crystal & space group & system & theory & remark & result \\
\hline
Nb4FeP & P4/mcc & - & r2SCAN & - & d$_{NN}$(Fe–Fe) 2.50 angstrom; d$_{NN}$(P–P) 2.50 angstrom; NN Nb–Fe separation 2.63 angstrom \\
Mn$_{2}$Ta$_{3}$Ti & P4/mmm, no. 123 & - & r2SCAN & - & average interband ε₂ between 800 and 2500 nm 30 \\
Sb$_{2}$Y & C2/m, no. 12 & - & r²SCAN+rVV10 & - & Y-site V$_{zz}$ 1.83 ×10²¹ V/m²; yttrium electric field gradient (EFG) asymmetry parameter 0.69 \\
KLiS & P6$_{3}$/mmc, no. 194 & - & r2SCAN & - & elastic constant C$_{11}$ 68.9 GPa; elastic constant C$_{12}$ 17.1 GPa; elastic constant C$_{13}$ 15.2 GPa; elastic constant C$_{33}$ 41.9 GPa; elastic constant C$_{44}$ 20.5 GPa \\
BIr$_{2}$RuY & P4/mmm, no. 123 & - & r2SCAN & - & boron electric field gradient (EFG) asymmetry parameter 0.00 \\
Rb5GeP3 & Pnma & (101) surface, ending in RbP over 2 Rb & r²SCAN+rVV10 & - & E$_{surf}$ 0.35 J m-2 \\
K2SnAs2 & Ibam & - & r²SCAN+rVV10 & - & energy above the ground-state hull 14 meV/atom; E$_{coh}$ 2.82 eV/atom; ρ$_{calc}$ 3.48 g/cm3; ΔE$_{f}$ with SOC -0.532 eV/atom \\
Hf$_{2}$O$_{6}$Ti & P4$_{2}$/mnm, no. 136 & - & r2SCAN & - & energy above the ground-state hull 50 meV/atom; E$_{coh}$ 7.42 eV/atom; ρ$_{calc}$ 7.82 g/cm3; ΔE$_{f}$ with SOC -3.591 eV/atom \\
BaSrAgBi & F-43m & at 6 GPa & HSE06 & doubtful: the gap is so narrow that the bands may be crossed or inverted & calculated bandgap energy 0.11 eV \\
CuGaTi$_{6}$ & P4/mmm, no. 123 & - & r2SCAN & - & Cu-site V$_{zz}$ 0.32 ×10²¹ V/m²; copper electric field gradient (EFG) asymmetry parameter 0.54; absolute value of eQV_zz/h at the copper nucleus 1.68 MHz; highest-frequency Cu NQR line 0.881 MHz; Ga-site V$_{zz}$ -0.21 ×10²¹ V/m²; gallium electric field gradient (EFG) asymmetry parameter 0.56 \\
Cu$_{4}$HfTe$_{4}$ & I$\bar{4}$2m, no. 121 & at 600 kelvin & r²SCAN+rVV10 & - & median free path ℓ of the phonons that carry heat 36 nm; median heat-carrier speed 1.9 km/s; median τ of heat-carrying phonons 18 ps \\
Cu$_{7}$Zn$_{3}$ & C2/m, no. 12 & - & r2SCAN & - & formation energy from the elements -0.08 eV/atom \\